Calculated properties

La in Cu at 700 K by r²SCAN => free energy of grain boundary segregation -1.89 eV, segregation energy at the most favourable site -2.42 eV, lattice volume expansion per solute atom 22.4 Å^3